With r²SCAN+rVV10, we obtain for the cesium cadmium zinc arsenide CsCdZn3As3 [Pmm2, orthorhombic] (remark: doubtful: the gap is so narrow that the bands may be inverted) a conduction-band effective mass of 0.22 m0.
Calculations on gallium(III) telluride [Imm2, orthorhombic] with DFT-r2SCAN (remark: doubtful: two programs disagree under PBEsol) yield an average lattice thermal conductivity at 300 K of 4.350 W/mK and an isotopically pure lattice thermal conductivity κ_pure at 300 K, averaged over x, y and z of 4.451 W/mK. In experiments on Ga2Te3 (sphalerite, F-43m), the thermal conductivity is 0.469 W/(m K) (300 K, lattice part).
With r²SCAN+rVV10, we obtain for a tetragonal niobium phosphide (001)/cubic TaIr3(100) junction a smallest cross-interface atomic separation of 2.43 angstrom.
Calculations on RbBS2 [R-3c, rhombohedral] with r²SCAN+rVV10 yield a linear pressure coefficient of E_g of -42.3 meV/GPa, a calculated V(dE_g/dV) of 0.75 eV, a calculated direct band gap deformation potential ∂E_g,dir/∂ln V of 0.75 eV and a bulk modulus of 17.6 GPa.
With DFT-r2SCAN, we obtain for amorphous Co71P20B9 (remark: a learned potential made the glass) a mass per unit volume of 7.823 g/cm3, an average coordination number of 11.46, an average bond distance of 2.422 angstrom and a formation energy relative to the pure elements of -0.135 eV/atom.
Calculations on the magnesium manganese selenide Mg2MnSe3 [Imm2, orthorhombic] with r²SCAN+rVV10 yield a C11 of 78.5 GPa, a C12 of 31.6 GPa, a C13 of 45.9 GPa, a C22 of 78.8 GPa, a C23 of 46.3 GPa and a C33 of 64.6 GPa.
Calculations on the europium silver antimonide EuAgSb [P63/mmc, hexagonal] with r²SCAN+rVV10 yield a Eu 5d projected DOS at the Fermi level (states/eV per Eu atom) of 0.12, a Eu 4f projected DOS at the Fermi level (states/eV per Eu atom) of 0.26, an Ag 4d projected DOS at the Fermi level (states/eV per Ag atom) of 0.012, a Sb 5s projected DOS at the Fermi level (states/eV per Sb atom) of 0.005 and a Sb 5p projected DOS at the Fermi level (states/eV per Sb atom) of 0.053.
With DFT-r2SCAN, we obtain for V6FeAl intermetallic [Pm-3, cubic] a compression modulus of 170 GPa.
With r²SCAN+rVV10, we obtain for TiInPSe5 [C2/m, monoclinic] a size of the Ti NMR quadrupolar coupling C_Q of 11.1 MHz, a highest ν_NQR(Ti) of 2.38 MHz, a V_zz(P) of -2.03 ×10²¹ V/m² and an EFG asymmetry parameter η at the P site of 0.56.
Calculations on rubidium vacancy migration in rock-salt rubidium bromide (1- charge state) with RPA+ on r²SCAN's orbitals yield a single-hop diffusion barrier at the shortest hop distance of 4.90 Å of 0.67 eV.
Calculations on SrAuBi intermetallic [P63/mmc, hexagonal] (lattice fixed to that of CaAuBi) with DFT-r2SCAN yield a mean nearest-neighbor separation of 2.993 angstrom and an average of the 12 shortest interatomic distances from the Sr site of 3.451 angstrom.
With DFT-r2SCAN, we obtain for anti-ThCr2Si2-type BiGd2O2 a calculated E_gap of 0.00 eV.
With r²SCAN+rVV10, we obtain for CaYInBr6 [P-31c] an electron effective mass in the ab plane of 1.6 m0 and an electron effective mass m_e* along the c direction of 1.0 m0.
Calculations on SrMg2CoGa [P4/mmm] with DFT-r2SCAN yield a DOS at the Fermi level of 0.35 per eV per atom.
Calculations on V5WMo6 intermetallic [Immm, orthorhombic] with DFT-r2SCAN yield a shear elastic modulus of 85.4 GPa, a modulus of elasticity in tension of 230 GPa, a Poisson ratio (ν) of 0.35, a crystal density of 9.64 g/cm3, a bulk modulus of 249 GPa and a universal anisotropy index A^U of 0.74.
With DFT-r2SCAN, we obtain for ZnGa4Al4 intermetallic [I4/mmm, tetragonal] an imaginary part of the interband dielectric function at 3 eV of 5.3 and an imaginary part of the interband dielectric function at 5 eV of 1.0.
With HSE06+BSE, we obtain for wolframite indium tantalate [P2/c, monoclinic] (biaxial ε_∥ = +2%, (010) plane) a lowest direct exciton binding energy of 0.497 eV, a power reflection coefficient at 589 nm of 14.89 % and a refractive index at 589 nm of 2.256.
With DFT-r2SCAN, we obtain for the copper indium sulfide CuIn2S4 [Fd-3m, cubic] a V_zz(Cu) of 0.00 ×10²¹ V/m², a V_zz(In) of 0.35 ×10²¹ V/m², an EFG asymmetry parameter η at the In site of 0.00, a size of the In NMR quadrupolar coupling C_Q of 6.54 MHz, a highest ν_NQR(In) of 1.09 MHz and a V_zz(S) of 2.30 ×10²¹ V/m².
With r²SCAN+rVV10, we obtain for C8H10FeN4O6S2 [P-1, triclinic] a C44 of 22.0 GPa, a C55 of 19.0 GPa, a C66 of 26.7 GPa, a C14 of -0.3 GPa, a C15 of -7.1 GPa and a C16 of -23.8 GPa.
Calculations on the potassium gold carbide KAuC2 [P42/mmc, tetragonal] (biaxial ε_∥ = +2.4%, (001) plane) with r²SCAN+rVV10 yield a ΔE vs. the undeformed cell of 18.84 meV per atom and an average of the two in-plane principal stresses (tension taken as positive) of 5.075 GPa.
With DFT-r2SCAN, we obtain for AlInNSb [P3m1, trigonal] a length of lattice vector a of 3.914 angstrom, a c-axis lattice parameter of 6.521 angstrom, a crystal density of 5.327 g/cm3 and a mean nearest-neighbor separation of 2.158 angstrom.
Calculations on Hf5Si3 on Si(111), with segregated In with r²SCAN with HSE06 band edges (remark: this method failed its lab check) yield an electron Schottky barrier of 0.40 eV and a hole Schottky barrier of 0.72 eV.
With r²SCAN+rVV10 shifted to the HSE06 gap, we obtain for the sodium neptunium chloride Na2NpCl5 [Cmcm, orthorhombic] a long-wavelength refractive index of 1.60, an ε_∞ of 2.56, a refractive index at 589 nm of 1.62, a static electronic birefringence of 0.038, a birefringence (λ = 589 nm) of 0.040 and an Abbe's number of 39.
Calculations on As2OS2 [P1] with r²SCAN+rVV10 yield a C44 of 13.1 GPa, a C55 of 24.0 GPa, a C66 of 6.4 GPa, a C14 of 2.7 GPa, a C15 of -2.5 GPa and a C16 of -0.3 GPa.
With r²SCAN+U, we obtain for CrScAsO6 [P42nm, tetragonal] a d_NN(As–O) of 1.83 angstrom, a d_NN(Cr–O) of 1.92 angstrom and a d_NN(Sc–O) of 2.04 angstrom.
With DFT-HSE06, we obtain for carbon incorporated on the nitrogen sublattice adjacent to indium incorporated on the gallium sublattice in gallium nitride an E(1-/0) - E_VBM of 1.02 eV and an E_CBM - E(1-/0) of 2.18 eV.
Calculations on a cubic strontium selenide (100)/cubic gallium phosphide (100) junction with r²SCAN+rVV10 yield an ideal work of separation of 0.58 J m-2, a smallest cross-interface atomic separation of 2.51 angstrom and an interface dipole potential step ΔV of -1.27 eV.
With DFT-r2SCAN, we obtain for β-diplatinum silicide a wavenumber of the lowest-lying optical phonon at the Brillouin zone centre (negative if imaginary) of -44.97 cm⁻¹.
Calculations on the (010) surface of HfTi7N4 [Imm2] (6.9 Å film) with DFT-r2SCAN yield a mean nearest-neighbor separation of 2.037 angstrom, an extent of the slab's atomic coordinates along the surface normal of 6.025 angstrom and a minimum distance between any two atoms of 1.974 angstrom.
Calculations on TiV2Mo2 intermetallic [Cmcm, orthorhombic] with DFT-r2SCAN yield a logarithmic volume derivative of the magnetic moment of 12.7 and a bulk modulus of 196 GPa.
With DFT-r2SCAN, we obtain for ZrPd4Au4 [I4/mmm] a D(E_F) with spin-orbit interaction of 0.24 per eV per atom.
With DFT-r2SCAN, we obtain for the aluminum chromium sulfide Al2CrS4 [I-4, tetragonal] a conduction-band effective mass of 4.50 m0.